Calculated properties

MgLaNaTeO6 [Pc, monoclinic]
functional: r2SCAN meta-GGA
energy of formation: -2.41 eV per atom

In2CdPbBr6 [P4mm, tetragonal]
functional: r2SCAN meta-GGA
r2SCAN gap without the coupling: 2.63 eV

AuSBr [P2_1/c, monoclinic]
functional: r2SCAN+rVV10
mean Bader basin volume (Au): 19.6 Å³
mean Bader basin volume (S): 22.2 Å³
mean Bader basin volume (Br): 32.3 Å³

NbTi2B6 [P6/mmm, hexagonal]
functional: r2SCAN meta-GGA
remark: metallic, and in good metals electrons carry most of the heat
electronic thermal conductivity by Wiedemann Franz at 300 K: 130 W/(m K)
bulk over shear modulus: 1.08
longitudinal sound speed: 10.7 km/s
transverse sound speed: 6.89 km/s
mean sound speed: 7.57 km/s
Debye temperature: 1093 K
minimum lattice thermal conductivity: 3.2 W/(m K)

In3Au4Sb [Pmm2, orthorhombic], Mössbauer hyperfine parameters of 121Sb
functional: r2SCAN meta-GGA
isomer shift against InSb (Sb): -2.53 mm/s
quadrupole coupling (Sb): 2.16 mm/s
field gradient Vzz (Sb): -4.94 ×10²¹ V/m²
field gradient's asymmetry (Sb): 0.69

GaSCl [Pmn21], at 600 K
functional: r2SCAN+rVV10
cubic forces at classical thermal displacements percent of harmonic: 25
four phonon percent of heat carrying phonons scattering: 34
tunnelling percent of conductivity: 8

Zr3PdAl3Si2 [P-62m]
functional: r2SCAN meta-GGA
reflectance (450 nm): 46 %
reflectance (550 nm): 51 %
reflectance (633 nm): 54 %
reflectance (650 nm): 54 %

YAlWO6 [P312]
functional: HISS+SOC
calculated smallest direct gap: 5.477 eV

SnCd6O8 [Fm-3m, cubic], 2 GPa
functional: LAK
calculated band gap: 0.83 eV

Pt3Cr [I4/mmm, tetragonal], V(Cr)^×, 32-atom simulation cell, Cr-rich chemical potentials
functional: HSE06 hybrid DFT
remark: doubtful: it includes the strain energy of another functional's geometry
defect formation energy: 2.43 eV

Ag2BiZnF8 [P2/m]
functional: r2SCAN meta-GGA
bulk modulus: 35 GPa

TiGeO3 [I4/m], holes
functional: HSE06 with spin–orbit coupling
highest power factor over relaxation time (with a coefficient of at least 100 microvolt per K, 300 K): 4.7 ×10¹⁰ W/(m K² s)

MoYB4 [Pbam, orthorhombic], electron carriers
functional: r2SCAN with spin–orbit coupling
remark: The undoped crystal's own electrons and holes change the coefficient by 10 μV/K or more up to 10¹⁸ per cm³ at 300 K, up to 10¹⁹ at 600 K and up to 10²⁰ at 900 K, and the second set's often at heavier doping and lower temperature too. Those values hang on the gap, and on giving electrons and holes the same relaxation time. r2SCAN usually makes a gap too narrow. HSE06 gives these bands a gap of 0.54 eV
Seebeck coefficient at 300 K (doping 1e+18 per cm³): -574 μV/K
Seebeck coefficient at 300 K (doping 1e+19 per cm³): -398 μV/K
Seebeck coefficient at 300 K (doping 1e+20 per cm³): -218 μV/K
Seebeck coefficient at 300 K (doping 1e+21 per cm³): -82 μV/K

Al7BN8 [Cm, monoclinic]
functional: r2SCAN meta-GGA
refractive indices for light polarised (at θ = 1° from z and φ = 0° from x): 2.069
refractive indices for light polarised (along b): 2.075
refractive indices for light polarised (along a): 2.106

HfO2 [C2/m, monoclinic]
functional: GGA-PBEsol
remark: doubtful: two programs disagree under PBEsol
Poisson's ratio (Hill average): 0.366
longitudinal speed of sound in a polycrystal: 5.613 km/s
measured: HfO2 (phase not stated): Poisson's ratio 0.25 (bulk value)

Ga3IrSr3 [C2/m, monoclinic]
functional: r2SCAN meta-GGA
states at Fermi level with spin-orbit coupling: 0.75 per eV per atom